| Crystal | Space group | Case | Functional | Result |
|---|---|---|---|---|
| BaMg2PdZn | P4/mmm, #123 | - | r2SCAN | magnetic moment on the barium atom 0.09 μB; magnetic moment on the palladium atom 0.04 μB |
| rutile GeO2 | P42/mnm, #136 | F_O–V_O complex | PBE0 | charge-state transition level (3+/1+) referenced to the VBM 2.54 eV; charge-state transition level (1+/0) referenced to the VBM 4.06 eV |
| Ru3Ni2Al5 | P2/m, #10 | - | PET-OMat-S (machine-learned potential) | Hill-averaged shear modulus GH 107.3 GPa; Hill Young's modulus EH 268.1 GPa; ν_VRH 0.249; polycrystalline longitudinal sound velocity 6.725 km/s; isotropic aggregate VS 3.887 km/s; ΘD (elastic) 546.5 K |
| BaAl2SiS6 | P1, #1 | - | r2SCAN | average longitudinal optical (LO) phonon energy 23 meV |
| K3Tl3VBr8 | R-3m | - | r²SCAN+U+rVV10 | magnetic moment on the vanadium atom 2.63 μB |
| Sc3RuRh2 | P-3m1 | - | PET-OMAD-S (machine-learned potential) | formation energy -0.88 eV/atom |
| InI | Cmcm, #63 | on the r2SCAN+rVV10 structure | LC-ωPBE | theoretical Eg^dir 5.47 eV |
| La2SiO5 | C2/c, #15 | conduction electrons | r²SCAN with spin–orbit coupling | maximum PF/τ at 300 K 3.1 ×10¹⁰ W/(m K² s); maximum PF/τ at 600 K 6.3 ×10¹⁰ W/(m K² s); maximum PF/τ at 900 K 6.9 ×10¹⁰ W/(m K² s) |
| YSc4In5 | P4/mmm, #123 | - | r2SCAN | electric field gradient Vzz at Y -0.19 ×10²¹ V/m²; yttrium electric field gradient (EFG) asymmetry parameter 0.00 |
| ErNiP | P63/mmc, #194 | - | r2SCAN | relative increase in electrical resistivity with temperature at 300 K 0.38 % per K; resistivity ρ at T = 77 K 4.0 μΩ cm; electrical resistivity ρ at 300 K of a 8 nm wire oriented along the most favourable of the three axes 42 μΩ cm; current-weighted carrier mean free path ℓ (300 K) 6.6 nm; Drude lifetime τD at T = 300 K 13 fs; electronic thermal conductivity κe at 300 K estimated using the Wiedemann-Franz law 26 W/m-K |
| HfCoGa | P-62m, #189 | - | r2SCAN | maximum ρλ over the transport axes 25.5 ×10⁻¹⁶ Ω m²; current spin polarisation P 12 % |
| TlSnCl3 | R-3, #148 | neutral V_Tl defect, 30-atom cell | r²SCAN+rVV10 | theoretical largest energy gap near the Fermi level 3.145 eV; theoretical HOMO-LUMO energy gap ΔEHL 0.356 eV |
| C6H7CdI2NO | P-1, #2 | - | r²SCAN+rVV10 | stiffness coefficient c24 3.0 GPa; stiffness coefficient c25 -1.2 GPa; stiffness coefficient c26 1.4 GPa; stiffness coefficient c34 -1.3 GPa; stiffness coefficient c35 -1.3 GPa; stiffness coefficient c36 0.2 GPa |
| Ga2GeSe | I-42d, #122 | Si_Ga defect | r²SCAN with HSE06 band edges | charge-state transition level (1+/0) referenced to the VBM 1.19 eV; charge-state transition level (1+/0) under the CBM 0.00 eV |
| TaW2MoSi8 | Cmmm | - | PET-OMat-S (machine-learned potential) | lowest q = 0 optical phonon frequency ν_opt (minus sign if imaginary) 130.8 cm^-1 |
| K2AgYbCl6 | R-3m, #166 | - | r²SCAN+rVV10 | average QTAIM charge of K 0.91 e; average QTAIM charge of Ag 0.70 e; average QTAIM charge of Yb 1.98 e; average QTAIM charge of Cl -0.75 e |